* cotunnite HfO2 (Pnma): r2SCAN unit cell volume 118.9 Å³, number of atoms in the cell 12